r2SCAN run on MgMnP (P4/nmm, tetragonal) finished: mean Bader basin volume (Mg) = 6.0 Å³, mean Bader basin volume (Mn) = 12.8 Å³, mean Bader basin volume (P) = 27.5 Å³
r2SCAN run on Hg2O6Rb2Te (C2/m, monoclinic) finished: electron density of states mass = 0.40 m_e, effective density of conduction states at 300 K = 6.2e+18 per cm³, distance to the next conduction band = 3.22 eV, hole mass = 3.4 m_e, hole density of states mass = 6.1 m_e, effective density of valence states at 300 K = 3.7e+20 per cm³
r2SCAN run on SrIn(BO3)2 (R-3) finished: net moment = 0.10 μB per atom
HSE06 run on CrLi2S6Zr2 (C2/m, monoclinic) finished: computed band gap = 0.00 eV
r2SCAN run on GeMn2PrSi (I4mm, tetragonal), (001) facet finished: surface energy = 1.64 J/m²
HSE06 run on K3Pu2Te6Y (C2/m, monoclinic) finished: computed band gap = 2.06 eV
r2SCAN run on Bi2Mg8Pd (C2/m, monoclinic) finished: reflectance (450 nm) = 63 %, reflectance (550 nm) = 58 %, reflectance (633 nm) = 55 %, reflectance (650 nm) = 55 %
r2SCAN run on MnCoCuGe2 (Pmma) finished: net moment = 0.00 μB per atom
r²SCAN+rVV10 run on β′-TaRu(101)/tetragonal Sr2TiO4(001) finished: shortest distance across = 1.91 Å, interface dipole = 3.59 eV
r2SCAN run on Rh3Te2 (Ibam, orthorhombic) finished: plasma frequency = 3.20 eV, rms Fermi velocity = 3.26 ×10⁵ m/s, resistivity times mean free path = 17.0 ×10⁻¹⁶ Ω m², lowest plasma frequency = 3.03 eV, highest plasma frequency = 3.41 eV, resistivity times mean free path along best axis = 14.9 ×10⁻¹⁶ Ω m²
r2SCAN run on Ti5NbIn2 (I4/mmm) finished: energy of formation = -0.18 eV per atom
r2SCAN run on MnFeCoGe (F-43m) finished: wavelength (dip in reflectance) = 430 nm, reflectance (dip in reflectance) = 46 %
PET-OMat-S (machine-learned potential) run on C2InMgTa4 (P-6m2, hexagonal) finished: lowest optical phonon at the zone centre (negative if imaginary) = 45.59 cm⁻¹
r²SCAN+rVV10 run on AgTi3Te6 (R-3) finished: states at Fermi level with spin-orbit coupling = 0.49 per eV per atom
HSE06 run on Na3EuBr6 (R3) finished: computed band gap = 1.48 eV
r2SCAN run on Gd2O5Ti (P21/c, monoclinic) finished: bulk modulus = 113 GPa
r2SCAN run on TlRh(CO3)2 (R-3) finished: computed least direct gap = 2.20 eV, computed band gap with spin-orbit coupling = 2.16 eV
r2SCAN run on Cu2F12SiSn (P-1, triclinic) finished: largest spin moment on one atom = 0.826 μB
HSE06 run on As4GaK4LiMg2 (I-42m, tetragonal) finished: computed band gap = 1.90 eV
r²SCAN+U run on CeFO (R-3m, rhombohedral) finished: energy above hull = 0.0 meV/atom, density = 6.27 g/cm³
r²SCAN+rVV10 run on At6Fr2NaPu (Fm-3m, cubic) finished: volume = 49.8 Å³ per atom
r2SCAN run on Mn2PtRh (I4/mmm, tetragonal) finished: sizes of spin moments (with spin-orbit coupling, Mn) = 3.89 μB
r2SCAN run on Al3Cu2PtZr3 (P-62m, hexagonal) finished: resistivity at 300 K = 47.6 μΩ cm
r2SCAN run on Cd(HF2)2 (Fddd) finished: field gradient Vzz (F) = 10.6 ×10²¹ V/m², field gradient's asymmetry (F) = 0.77
MACE-MPA-0 (machine-learned potential) run on MgO2Zn (Pmmn, orthorhombic) finished: energy of formation = -2.13 eV per atom
r²SCAN+U run on CrF6Y (Fm-3m, cubic) finished: field gradient Vzz (Y) = 0.00 ×10²¹ V/m², field gradient Vzz (Cr) = 0.00 ×10²¹ V/m², field gradient Vzz (F) = 9.55 ×10²¹ V/m², field gradient's asymmetry (F) = 0.00
r²SCAN+rVV10 with HSE06 band edges run on S3Sb2 (C2/m, monoclinic), P(S) defect, site 4i at 0.29 0 0.37, in the growth that favours it most (remark: further charges may be stable) finished: formation energy with Fermi level at valence band top (charge +1) = 1.05 eV, formation energy with Fermi level at valence band top (charge -1) = 1.88 eV
r2SCAN run on Au9BaSb2 (R-3m, rhombohedral) finished: interband ε2 (0.5 eV) = 77, interband ε2 (0.75 eV) = 53, interband ε2 (1 eV) = 36, interband ε2 (1.25 eV) = 29, interband ε2 (1.5 eV) = 25, interband ε2 (2 eV) = 17
r2SCAN run on CHf3Si (Cmcm, orthorhombic) finished: plasma frequency = 4.04 eV, rms Fermi velocity = 4.66 ×10⁵ m/s, resistivity times mean free path = 14.7 ×10⁻¹⁶ Ω m², lowest plasma frequency = 3.21 eV, highest plasma frequency = 5.28 eV, resistivity times mean free path along best axis = 8.75 ×10⁻¹⁶ Ω m²
r2SCAN run on Au2In3Pd3 (P63/mcm, hexagonal) finished: states at the Fermi level = 0.41 per eV per atom
r²SCAN+rVV10 run on C10H8Cl2HgN2S2 (C2/c) finished: field gradient Vzz (N) = -6.85 ×10²¹ V/m², quadrupole coupling size (N) = 3.38 MHz, highest NQR line (N) = 2.67 MHz, field gradient Vzz (S) = -24.8 ×10²¹ V/m², field gradient's asymmetry (S) = 0.80
r2SCAN run on NiTiZn2 (F-43m, cubic) finished: net moment = 0.00 μB per atom